Computed values

[r²SCAN] Au₃In₂GaO₆ [#12]: cell volume (24 atoms) = 330.2 Å³
[HSE06] In₂Au₃P₅ [#160]: unit cell volume (hexagonal axes) = 684.5 Å³, number of formula units Z = 3
[PET-OMat-S (machine-learned potential)] Ga₇N₂P₅ [#160]: volume of the unit cell (hexagonal axes, Z = 3) = 763.6 Å³, volume per atom = 18.18 Å³
[PET-OMat-S (machine-learned potential)] H₂PbRu₂As₂O₁₀ [#12] (remark: not the ground state): unit cell volume = 415.4 Å³, number of formula units Z = 2
[MACE-MPA-0+D3(BJ) (machine-learned potential)] In₂Ga₂Te₅S [#8]: unit cell volume = 590.5 Å³, number of formula units Z = 2, volume per atom = 29.53 Å³
[r²SCAN+rVV10] NaLaSi₂Te₂O₁₂ [#149]: conventional cell volume (Z = 1) = 216.2 Å³
[PET-OMat-S (machine-learned potential)] ordered Cd₀.₄Zn₀.₆Te [#119]: unit-cell volume (20 atoms) = 642.8 Å³
[r²SCAN] Pd₅Al [#189]: conventional cell volume (6 atoms) = 87.96 Å³, volume per atom = 14.66 Å³